[r2SCAN+rVV10] SrHo₂Te₄ [R3̄m]: cell volume (hexagonal axes) = 728.7 Å³, number of formula units Z = 3
[mBEEF] Ca3CoC4 [C2/m]: cell volume = 251.1 Å³, number of atoms in the cell = 16, volume per atom = 15.69 Å³
[r²SCAN] YRh₂Ga [R3̄m]: cell volume (hexagonal axes) = 618.8 Å³, number of formula units Z = 9
[SevenNet-l3i5+D3(BJ) (machine-learned potential)] Ag₂N₂C₂SO [Pm]: cell volume = 135.3 Å³, number of atoms in the cell = 8, volume per atom = 16.92 Å³
[HSE06] pyrochlore Bi2Sn2O7 [Fd-3m]: cell volume = 1193 Å³, number of formula units Z = 8, volume per atom = 13.55 Å³
[r²SCAN] AlSiTe [R3̄m]: cell volume (hexagonal axes, Z = 6) = 504.2 Å³
[r²SCAN] Y₃BO₃N₂ [P6̄m2]: cell volume = 133.3 Å³, number of atoms in the cell = 9
[r2SCAN-L] ZrNb₂Si₂C₅ [R3m]: cell volume (hexagonal axes, 30 atoms) = 394.6 Å³
[r2SCAN+rVV10] C₄H₆N₈O₈ [P2₁]: cell volume (Z = 2) = 485.2 Å³, volume per atom = 9.330 Å³
[r²SCAN] Mg₂SbN₃ [C2/c]: cell volume (Z = 4) = 254.9 Å³
[r2SCAN+rVV10] Tl₂TiCl₆ [Fm3̄m]: cell volume = 915.1 Å³, number of formula units Z = 4
[PBEsol] MgTiN₂ [P3m1]: cell volume = 43.16 Å³, number of atoms in the cell = 4, volume per atom = 10.79 Å³
[PBEsol] ScAlO3 [Cm]: cell volume (Z = 4) = 208.1 Å³
[r²SCAN] YMn₄P₂ [P4₂/mnm]: cell volume (Z = 2) = 204.1 Å³
[HSE06] MgZn₃Se₃Te [R3m]: cell volume (hexagonal axes) = 610.9 Å³, number of atoms in the cell = 24, volume per atom = 25.46 Å³
[HSE06] Ca3SiO [Pm-3m]: cell volume (Z = 1) = 104.0 Å³
[r2SCAN+D3(BJ)] Hf₂ZrSnS₈ [P2]: cell volume = 272.1 Å³, number of formula units Z = 1, volume per atom = 22.68 Å³
[PBEsol] In₃P₂Sb [Pm]: cell volume (Z = 2) = 338.6 Å³
[r²SCAN] Co3Au5Ga4 [P4/mmm]: cell volume = 172.9 Å³, number of atoms in the cell = 12, volume per atom = 14.41 Å³
[r²SCAN] Na2As2Se3S [P1]: cell volume (8 atoms) = 202.2 Å³
[HISS] HfTaGe [P4/nmm]: cell volume (Z = 2) = 108.7 Å³
[r2SCAN+rVV10] Al₄CrO₅(OH)₅ [Cm]: cell volume (Z = 2) = 318.0 Å³
[r²SCAN] BeCdSe₂ [Pmc2₁]: cell volume (Z = 2) = 179.2 Å³
[HSE06] LuAl [Pm3̄m]: cell volume = 43.58 Å³, number of atoms in the cell = 2
[PET-OMat-S+D3(BJ) (machine-learned potential)] WSSe [P6̄m2]: cell volume = 112.5 Å³, number of formula units Z = 2, volume per atom = 18.75 Å³
[r2SCAN+D3(BJ)-ATM] B2 ThP: cell volume = 44.49 Å³, number of formula units Z = 1, volume per atom = 22.24 Å³
[r2SCAN+D3(BJ)-ATM] Zr₂PdGe₂ [P4/mbm]: cell volume (10 atoms) = 177.1 Å³
[vdW-DF3-opt1] HfZrMoAu [P4mm]: cell volume = 74.16 Å³, number of atoms in the cell = 4
[PET-OMat-S (machine-learned potential)] Ir12CoNi2 [I4/m]: cell volume (Z = 2) = 415.2 Å³
[HSE06] NbWRuC [P-6m2]: cell volume = 105.1 Å³, number of atoms in the cell = 8
[r2SCAN+rVV10] CoCrSe2 [Pmm2]: cell volume = 82.40 Å³, number of formula units Z = 1
[LDA] TiPtAl₂ [P4/mmm]: cell volume (Z = 1) = 57.81 Å³